We ran hybrid DFT (HSE06) on Ac2HgIO8 in C2/m and found that its theoretical single-spin-channel band gap is 4.27 eV.
When Cs1 Li2 Sb1 in P3̄m1 is calculated with r2SCAN+rVV10, the energy relative to competing phases is 76 meV atom⁻¹.
We ran PET-OMat-S (machine-learned potential) on Cu1 Ga5 Hf1 in P4/mmm and found that its B0 is 85 GPa.
We ran DFT (r2SCAN) on Al3 Pd1 in P2₁/m and found that its second-order elastic constant C44 is 73.6 GPa, its second-order elastic constant C55 is 11.2 GPa, its second-order elastic constant C66 is 69.9 GPa, its second-order elastic constant C15 is 1.0 GPa, its second-order elastic constant C25 is -1.8 GPa and its second-order elastic constant C35 is -3.2 GPa.
We ran DFT (r2SCAN) on Cu1 La3 O6 in Cmc2₁ and found that its magnetic ordering (Curie) temperature is 29 K, its magnetic ordering temperature in the mean-field approximation is 42 K, its ΘCW is 42 K, its spin-wave bandwidth is 21 meV, its spin stiffness D is 49 meV Å² and its Aex is 0.25 pJ/m.
When Cs2 Mg2 Te3 in C2/m is calculated with r2SCAN+SOC, the spin-orbit-induced spin splitting in the valence band is 0.00 meV, the k-linear spin-splitting coefficient of the valence band is 0.00 eV Å, the spin-splitting energy ΔE (CB) is 0.00 meV and the conduction band spin splitting parameter αc is 0.00 eV Å.
We ran r2SCAN+U+rVV10 shifted to the HSE06 gap on Br6 Cr1 Sn1 Tl1 in P312 and found that its zero-frequency electronic refractive index is 2.17, its high-frequency dielectric constant ε∞ is 4.71, its real refractive index (589 nm) is 2.33, its optical birefringence (λ → ∞) is 0.065, its birefringence at 589 nm is 0.056 and its photon energy hν at the 1 per micron onset of direct absorption is 1.94 eV.
We ran DFT (PBEsol) on Cu1 Nb1 Ru1 in I4mm and found that its volume per atom is 14.3 A^3/atom.
When a neutral In-on-I antisite (site 1 of 3) in TlIn4I5 in R-3m (30-atom cell) is calculated with DFT (r2SCAN), the theoretical width of the largest electronic gap close to EF is 0.569 eV and the theoretical gap between the highest occupied and lowest unoccupied levels is 0.000 eV.
We ran r2SCAN+rVV10 with HSE06 band edges on a substitutional lithium impurity at the boron site (LiB) in h-BN and found that its zero-phonon line for electron capture in charge state 0 is 2.90 eV, its lattice relaxation energy for electron capture by the 0 charge state is 0.49 eV, its avg. phonon energy (e⁻ capture at q = 0) is 116 meV, its classical ΔEb for nonradiative electron capture at charge 0 is 2.98 eV, its peak photon energy emitted if electron capture by the 0 charge state is radiative is 2.41 eV and its free-to-bound emission linewidth at room temperature (electron capture in charge state 0) is 0.57 eV.
We ran DFT (r2SCAN) on As1 N2 Np2 in P3̄m1 and found that its magnetisation μ0M is 0.67 T and its degree of spin polarisation at the Fermi energy is 100 %.
We ran HSE06+SOC on electrons in Sr4CaTe5 in I4/mmm and found that its thermoelectric power (TEP) at room temperature with doping of 1e+18 per cubic centimetre is -478 μV/K, its thermoelectric power (TEP) at room temperature with doping of 1e+19 per cubic centimetre is -283 μV/K, its thermoelectric power (TEP) at room temperature with doping of 1e+20 per cubic centimetre is -107 μV/K and its thermoelectric power (TEP) at room temperature with doping of 1e+21 per cubic centimetre is -26 μV/K.